Calculated properties

BaCaZnP₂ in Cmc2₁ by r2SCAN+rVV10 -> calculated E_g (nonpolar reference) 0.54 eV
ZnBeTe₂ in Cm by r2SCAN+rVV10 -> calculated E_g (nonpolar reference) 1.84 eV
Ca₂BiZrO₆ in R3 by DFT (r2SCAN) -> calculated E_g (nonpolar reference) 0.92 eV